Simulation summary

| Formula | Symmetry | Method | Remark | Result |
|---|---|---|---|---|
| TiW7 | P4/mmm | r2SCAN meta-GGA | - | net magnetic moment 0.00 μB/formula unit |
| TeS2 (tellurium disulfide) | P-3m1 | r²SCAN+rVV10 | - | total magnetic moment 0.00 μB per formula unit |
| CaPb2WO6 | R3 | r2SCAN meta-GGA | - | net magnetic moment per formula unit 0.00 μB |
| Cr2GaC | R-3m | DFT-LDA | other calculations of this phase find no net moment | total magnetic moment 1.05 μB/formula unit |
| Zr2GePS2 | P-4m2 | r2SCAN meta-GGA | - | total spin moment 0.00 μB/formula unit |
| Sc2TiIn | Ama2 | r2SCAN meta-GGA | - | net moment 2.7 μB per formula unit |
| Fe2Pd3Ni3 | Pmmm | mBEEF | - | magnetic moment 9.96 μB per formula unit |
| CrVTe4 | C2/m | r²SCAN+rVV10 | - | total spin moment per formula unit 3.92 μB |
| CaBi2Se4 | I-4m2 | r²SCAN+rVV10 | - | net magnetic moment 0.00 μB/formula unit |
| double perovskite Ca2FeReO6 | - | r2SCAN meta-GGA | doubtful | total spin moment per formula unit 3.0 μB |
| W2Co3Cu | R-3m | PBEsol+SOC | another spin order may be lower | total spin moment 1.33 μB/formula unit |
| Ca4CoO5 | C2/m | r²SCAN+U | the magnetic order is undecided | net moment 3.0 μB/formula unit |
| CoMn2Fe3O8 | Cm | r2SCAN meta-GGA | - | net magnetic moment 7.0 μB per formula unit |
| La2IrSi3 | P6/mmm | r2SCAN meta-GGA | - | net moment per formula unit 0.00 μB |
| NaAg3O2 | Ibam | r2SCAN meta-GGA | - | magnetic moment per formula unit 0.00 μB |
| KNaAl2Te4 | P4/mcc | r2SCAN meta-GGA | - | magnetic moment 0.00 μB per formula unit |